Simulation summary

When tetragonal BeCdSn$_2$P$_4$ (beryllium cadmium tin phosphide) in I$\bar{4}$, tetragonal is calculated with r2SCAN, the Frohlich coupling strength for holes is 0.203, the stabilisation energy of the hole polaron is 8.2 meV, the m$_{pol}$ (holes) is 0.34 mₑ and the mean LO phonon frequency ω$_{LO}$ is 40 meV.
When α-potassium octahydrotriborate is calculated with r2SCAN, the Frohlich coupling strength for holes is 7.42 and the mean LO phonon frequency ω$_{LO}$ is 25 meV.
When monoclinic AgInGa$_4$Te$_8$ (silver indium gallium telluride) in C2, monoclinic is calculated with r2SCAN+rVV10 and r2SCAN, the Frohlich coupling strength for holes is 0.397, the stabilisation energy of the hole polaron is 8.0 meV and the mean LO phonon frequency ω$_{LO}$ is 20 meV.
When monoclinic LiSbS$_2$ in C2/c, monoclinic is calculated with r2SCAN, the Frohlich coupling strength for holes is 1.03, the stabilisation energy of the hole polaron is 31 meV, the m$_{pol}$ (holes) is 0.29 mₑ and the mean LO phonon frequency ω$_{LO}$ is 29 meV.
When monoclinic W$_2$BaTeO$_9$ in P2$_1$, monoclinic is calculated with r2SCAN, the Frohlich coupling strength for holes is 6.65 and the mean LO phonon frequency ω$_{LO}$ is 49 meV.
We ran r2SCAN+rVV10 and r2SCAN on PtSnSe4 in P2/m and found that its Frohlich coupling strength for holes is 0.418, its stabilisation energy of the hole polaron is 8.6 meV, its m$_{pol}$ (holes) is 0.45 mₑ and its mean LO phonon frequency ω$_{LO}$ is 20 meV.
When monoclinic SbSe$_2$ in C2/m, monoclinic is calculated with r2SCAN+rVV10 and r2SCAN, the Frohlich coupling strength for holes is 0.954, the stabilisation energy of the hole polaron is 14 meV, the m$_{pol}$ (holes) is 0.31 mₑ and the mean LO phonon frequency ω$_{LO}$ is 15 meV.
When CaNb2O(P4O13)(P2O7) in C2/m is calculated with r2SCAN, the Frohlich coupling strength for holes is 8.10 and the mean LO phonon frequency ω$_{LO}$ is 81 meV.
When monoclinic BaGa$_2$As$_2$ (barium gallium arsenide) in P2$_1$/c, monoclinic is calculated with r2SCAN+rVV10 and r2SCAN, the Frohlich coupling strength for holes is 0.702, the stabilisation energy of the hole polaron is 14 meV, the m$_{pol}$ (holes) is 0.56 mₑ and the mean LO phonon frequency ω$_{LO}$ is 20 meV.
When Pb5Zr4TiO15 in Cm is calculated with r2SCAN, the Frohlich coupling strength for holes is 2.45, the stabilisation energy of the hole polaron is 155 meV, the m$_{pol}$ (holes) is 1.6 mₑ and the mean LO phonon frequency ω$_{LO}$ is 61 meV.
We ran r2SCAN+rVV10 and r2SCAN on IO2F in P212121 and found that its Frohlich coupling strength for holes is 4.11, its stabilisation energy of the hole polaron is 233 meV, its m$_{pol}$ (holes) is 6.7 mₑ and its mean LO phonon frequency ω$_{LO}$ is 54 meV.
We ran r2SCAN on orthorhombic Sr$_2$CaO$_3$ (strontium calcium oxide) in Fddd, orthorhombic and found that its Frohlich coupling strength for holes is 4.25, its stabilisation energy of the hole polaron is 274 meV, its m$_{pol}$ (holes) is 4.7 mₑ and its mean LO phonon frequency ω$_{LO}$ is 61 meV.
When orthorhombic barium hexafluorohafnate in Cmme, orthorhombic is calculated with r2SCAN, the Frohlich coupling strength for holes is 9.93 and the mean LO phonon frequency ω$_{LO}$ is 44 meV.
When triclinic CsGaUO$_{10}$P$_2$ in P$\bar{1}$, triclinic is calculated with r2SCAN, the Frohlich coupling strength for holes is 13.5 and the mean LO phonon frequency ω$_{LO}$ is 42 meV.